## Li₃Ce₂NpS₆ [C2/m]
DFT (r2SCAN) results
energy above hull (E_hull): 35 meV atom⁻¹
E_coh per atom: 4.90 eV per atom
ρ_calc: 4.53 g/cm³
formation energy E_f calculated with spin–orbit coupling (SOC): -1.985 eV per atom

## Hf₃Mn₂Ga [P4/mmm]
DFT (r2SCAN) results
bulk modulus B_0: 151 GPa

## YAuSb₂ [P4/nmm]
DFT (r2SCAN) results
ΔE_f: -0.71 eV per atom

## Mg3La on AlN(0001)
r2SCAN with HSE06 band edges results
remark: this method failed its lab check
electron barrier height: 2.50 eV
hole barrier height: 3.11 eV

## CrB4 [Pnnm], (010) surface, ending in B over B and Cr
DFT (r2SCAN) results
surface energy per unit area: 3.48 J/m^2

## ScOI [C2/m]
r2SCAN+rVV10 results
effective hole mass parallel to b: 0.28 m₀
hole effective mass at 2° from the c axis: 3.6 m₀
hole effective mass at 2° from the normal to the bc plane: 35 m₀

## Sr₂CaLaSe₄ [P2/m]
r2SCAN+rVV10 results
average partial charge on strontium by Bader partitioning: 1.45 e
average partial charge on calcium by Bader partitioning: 1.48 e
average partial charge on lanthanum by Bader partitioning: 1.68 e
average partial charge on selenium by Bader partitioning: -1.51 e

## C9H19NO7 [P1]
r2SCAN+rVV10 results
nitrogen 2p occupation number per atom: 2.6
normalized first moment of the occupied N 2p projected density of states about the VBM: -5.78 eV